DFT results

According to r2SCAN, Ag$_2$Tl$_2$F$_7$ (#65) has an ε$_2$ at 0.5 eV excluding the intraband (Drude) term of 0.39, an ε$_2$ at 0.75 eV excluding the intraband (Drude) term of 0.42, an ε$_2$ at 1 eV excluding the intraband (Drude) term of 0.31, an ε$_2$ at 1.25 eV excluding the intraband (Drude) term of 0.27, an ε$_2$ at 1.5 eV excluding the intraband (Drude) term of 0.28 and an ε$_2$ at 2 eV excluding the intraband (Drude) term of 2.2.